Computed values

Formula, Symmetry, Case, experiment, Functional, Result
TiPdNiAu, -, "(100) film, about 8 Å thick, with Ag for the outermost Au", -, GGA-PBEsol, average DOS within approximately ±0.2 eV of the Fermi level 0.832 states/eV per atom; degree of spin polarisation around E_F 3.63 %; maximum spin magnetic moment on a single atom 0.268 μB
triclinic C26H14Cl2N2O4, "P-1, triclinic", -, -, r2SCAN+rVV10 shifted to the HSE06 gap, "calculated E_onset − E_g 0.08 eV; optical absorption edge at 10 μm⁻¹ (direct transitions only) 2.69 eV; optical absorption coefficient for vertical transitions at a wavelength of 589 nm 1.2 per μm; ideal solar cell efficiency η (thickness L = 0.5 μm, direct absorption) 18.6 %"
V5O9, C2/m, -, V5O9 (P-1): formation enthalpy -3380.4 kJ/mol (298 K), r²SCAN, heat of formation -2.52 eV per atom
MgAlGaO4, Cm, -, -, r²SCAN, mean atomic volume 9.8 Å^3/atom
MgGeF6, P-31c, -, -, MN12-SX, threshold energy for strong absorption (10 per micrometer) 9.165 eV; R(589 nm) 2.541 %; refractive index n (λ = 589 nm) 1.379; k at 589 nm 0.000; refractive index n (λ = 193 nm) 1.440; k at 193 nm 0.000
monoclinic C11H11F2NO3, "P2_1, monoclinic", -, -, HSE06, calculated lowest direct bandgap 4.93 eV; calculated E_g^SOC 4.93 eV
hexagonal Ti, "P6/mmm, hexagonal", -2.4% uniaxial strain along [1-100], -, SG4, average band velocity magnitude at E_F 2.317 10⁵ m/s; strain energy per atom 5.608 meV atom⁻¹; axial stress under uniaxial loading (tensile positive) -3.991 GPa
K3Cu2CoF9, P4/mmm, -, -, r2SCAN+U, average K Bader charge 0.90 e; average Cu Bader charge 1.45 e; average Co Bader charge 1.55 e; average F Bader charge -0.79 e
trigonal RuPd7Pt4, "P-3m1, trigonal", -, -, r²SCAN, bare plasma frequency ω_pl 6.19 eV; root-mean-square Fermi velocity 3.90 ×10⁵ m/s; ρ_0λ product 6.24 ×10⁻¹⁶ Ω m²; min. plasma freq. 4.06 eV; ħω_p (max) 7.02 eV; ρ_0λ along the best axis 4.94 ×10⁻¹⁶ Ω m²
monoclinic BaSe2, "C2/c, monoclinic", "v_Se, in the growth that favours it most", -, r2SCAN+rVV10 with HSE06 band edges, E_form (E_F at midgap) 0.81 eV
chalcopyrite MgSiN2, -, -, -, derived from diffusion Monte Carlo on cohesion (with LDA's fixed nodes) and from the RPA on formation and cohesion (on r2SCAN's orbitals), amount by which the random phase approximation underestimates the cohesive energy 0.17 eV per atom
RbAu4Ga4, I4/m, -, -, r²SCAN, CIELAB lightness L* 84; colour parameter a* -3; colour coordinate b* 0.00; CIELAB chroma C* 3
rhombohedral NbCrC2, "R-3m, rhombohedral", -, -, r²SCAN, mean atomic volume 10.2 Å^3/atom
triclinic Ag3SbF12, "P-1, triclinic", "neutral F_i, 32-atom cell", -, GGA-PBEsol, total spin moment m_s of the cell 1 μB; maximum spin magnetic moment on a single atom 0.316 μB
BaMg5Sb4, P-3m1, -, -, r2SCAN+rVV10 shifted to the HSE06 gap, index of refraction at 589 nm for light polarized perpendicular to the c-axis 3.89; RI at 589 nm (along c) 4.23
zinc-blende ZnS, -, -, "C44 45.1 GPa (cubic, single crystal, 302 K)", rVV10, C33 96.3 GPa; C44 44.9 GPa; C66 44.9 GPa